Calculated properties

Ba2Au2Sn3 (space group Cmcm)
functional: r2SCAN
5p-projected electron count per Sn site in the occupied bands: 3.3
mean energy of the filled tin 5p states measured from the Fermi level: -2.16 eV

ZrFeP (space group P4/nmm)
functional: r2SCAN
4d-projected electron count per Zr site in the occupied bands: 3.3
mean energy of the filled zirconium 4d states measured from the Fermi level: -2.83 eV
3d-projected electron count per Fe site in the occupied bands: 6.8
mean energy of the filled iron 3d states measured from the Fermi level: -3.02 eV
3p-projected electron count per P site in the occupied bands: 3.8
mean energy of the filled phosphorus 3p states measured from the Fermi level: -4.95 eV

HfNi2Si2 (space group I4/mmm)
functional: r2SCAN
5d-projected electron count per Hf site in the occupied bands: 3.2
mean energy of the filled hafnium 5d states measured from the Fermi level: -3.02 eV
3d-projected electron count per Ni site in the occupied bands: 8.9
mean energy of the filled nickel 3d states measured from the Fermi level: -2.59 eV
3p-projected electron count per Si site in the occupied bands: 3.1
mean energy of the filled silicon 3p states measured from the Fermi level: -4.42 eV

Cu2ZnAl (space group Pmm2)
functional: r2SCAN
3d-projected electron count per Cu site in the occupied bands: 9.8
mean energy of the filled copper 3d states measured from the Fermi level: -3.74 eV
3d-projected electron count per Zn site in the occupied bands: 10
mean energy of the filled zinc 3d states measured from the Fermi level: -7.90 eV
3p-projected electron count per Al site in the occupied bands: 2.9
mean energy of the filled aluminum 3p states measured from the Fermi level: -4.27 eV